{"compound": "BaCa3P4As4", "space_group": "Cm", "method": "DFT (PBEsol)", "mean nearest-neighbour (NN) distance of barium for a coordination number of 12 [Å]": 3.333, "mean nearest-neighbour (NN) distance of calcium for a coordination number of 12 [Å]": 3.249}